{"formula": "orthorhombic V3Nb2B6", "sg": "Cmmm, orthorhombic", "xc": "r2SCAN", "mean Bader basin volume (Nb) [Å³]": 12.4, "mean Bader basin volume (V) [Å³]": 9.1, "mean Bader basin volume (B) [Å³]": 8.9}
{"formula": "triclinic V5CoO12", "sg": "P1, triclinic", "xc": "r2SCAN+U", "mean Bader basin volume (Co) [Å³]": 9.3, "mean Bader basin volume (V) [Å³]": 7.8, "mean Bader basin volume (O) [Å³]": 15.8}
{"formula": "rhombohedral InRh4Sc3", "sg": "R-3m, rhombohedral", "xc": "r2SCAN", "mean Bader basin volume (Sc) [Å³]": 9.9, "mean Bader basin volume (Rh) [Å³]": 21.3, "mean Bader basin volume (In) [Å³]": 16.3}
{"formula": "double perovskite TiCoPr2O6", "xc": "r2SCAN+U", "mean Bader basin volume (Pr) [Å³]": 16.4, "mean Bader basin volume (Co) [Å³]": 8.8, "mean Bader basin volume (Ti) [Å³]": 6.6, "mean Bader basin volume (O) [Å³]": 12.4}